When the W2Cs3Cl9(10-10) surface [P6_3/mmc, hexagonal] (terminated by a half layer of CsCl, with 2 Cl, CsW, Cl, 2 Cl, Cl, CsW, 2 Cl, CsCl and 2 Cl beneath, from the bulk band edges) is calculated with hybrid DFT (HSE06), the surface electron affinity is 1.9 eV.
When the PbFCl-type NdSeF(001) surface (Se-terminated, with Nd beneath, from the bulk band edges) is calculated with hybrid DFT (HSE06) (remark: 4f levels left out), the surface electron affinity is 4.9 eV.
We ran DFT (r2SCAN) on the SrGe2B2O8(100) surface [Pnma, orthorhombic] (terminated by O (out of 3 O), with 2 B, 2 O (out of 3 O) and 2 O beneath, from the bulk band edges) and found that its surface electron affinity is 2.5 eV.
We ran HSE06+D3(BJ) on an isolated sheet of Pt3SnS4Se4 [Cm, monoclinic] (layer count 2) (remark: doubtful) and found that its surface electron affinity is 4.9 eV.
When the As5Te7I(10-1) surface [Cm, monoclinic] (Te-terminated, with Te and Te beneath, from the bulk band edges) is calculated with hybrid DFT (HSE06), the surface electron affinity is 4.4 eV.
When the Fe2Rb4S5(110) surface [P-1, triclinic] (Rb-terminated, with 2 Rb beneath, from the bulk band edges) is calculated with hybrid DFT (HSE06), the surface electron affinity is 1.6 eV.
When the (010) surface of CsN3O4 [Pca21] (ending in Cs over O, O and N, from the bulk band edges) is calculated with DFT (r2SCAN), the surface electron affinity is 2.8 eV.
We ran r2SCAN+rVV10 on the ordered AgInTe1.5S0.5(001) surface [C2, monoclinic] (Te-terminated, with In beneath, from the bulk band edges) and found that its surface electron affinity is 4.8 eV.
When the AgPF6(110) surface [Fm-3m, cubic] (terminated by 2 F, with AgPF2 beneath, from the bulk band edges) is calculated with DFT (r2SCAN), the surface electron affinity is 3.8 eV.
We ran r2SCAN+D3(BJ) on the AlCaSiN3(100) surface [P2_1, monoclinic] (4.9 Å thick) and found that its surface electron affinity is 1.1 eV.
When the Sr2MgB2O6(11-2) surface [C2/m, monoclinic] (terminated by 2 O, with Sr beneath, from the bulk band edges) is calculated with hybrid DFT (HSE06), the surface electron affinity is -0.2 eV.
We ran DFT (r2SCAN) on the (100) surface of ZrTiGe2O8 [Cmm2] (9.6 Å film) and found that its surface electron affinity is 6.1 eV.
When the cinnabar-type HgO(11-20) surface (HgO2-terminated, with 2 Hg beneath, from the bulk band edges) is calculated with r2SCAN+rVV10, the surface electron affinity is 4.9 eV.
We ran MS2 on an isolated sheet of ordered SnSe0.5Te0.5 (under an in-plane biaxial strain of +2.4%) and found that its electron affinity is 3.7 eV.
We ran rMS-RPBEl on the GaI2(100) surface [C2, monoclinic] (16.5 Å thick) and found that its surface electron affinity is 3.7 eV.
We ran hybrid DFT (HSE06) on the (11-20) surface of Cu3TaTe3Se [R3m] (ending in Te over half a plane of Cu and CuTaTeSe, from the bulk band edges) and found that its surface electron affinity is 3.1 eV.
When the ZnCd2SeTe2(100) surface [Cmc2_1, orthorhombic] (6.6 Å thick) is calculated with rMS-RPBEl, the surface electron affinity is 3.5 eV.
We ran hybrid DFT (HSE06) on the SnO(010) surface [Pmn2_1, orthorhombic] (Sn-terminated, with O beneath, from the bulk band edges) and found that its surface electron affinity is 3.2 eV. When SnO (P4/nmm) is measured, the surface electron affinity is 3.8 eV (printed film about 4 nm thick, UPS).
We ran DFT (r2SCAN) on the Al2Ca3P4(10-1) surface [C2/c, monoclinic] (Al-terminated, with CaP beneath, from the bulk band edges) and found that its surface electron affinity is 2.5 eV.
When the ordered Cd0.8Zn0.2S(010) surface [Imm2, orthorhombic] (10.2 Å thick) is calculated with DFT (r2SCAN), the surface electron affinity is 4.1 eV.
We ran HSE12 on the Li2KSbSe4(100) surface [I-42m, tetragonal] (7.0 Å thick) and found that its surface electron affinity is 3.5 eV.
When the BaO3(010) surface [Aea2, orthorhombic] (O-terminated, with BaO beneath, from the bulk band edges) is calculated with hybrid DFT (HSE06), the surface electron affinity is 1.2 eV.
We ran r2SCAN+rVV10 on the In2BaSe4(011) surface [Fddd, orthorhombic] (terminated by 4 Se, with In beneath, from the bulk band edges) and found that its surface electron affinity is 3.9 eV.
We ran optB88-vdW on a sheet of InGaTe2 [P-3m1] (1 layer) (remark: doubtful) and found that its surface electron affinity is 4.2 eV.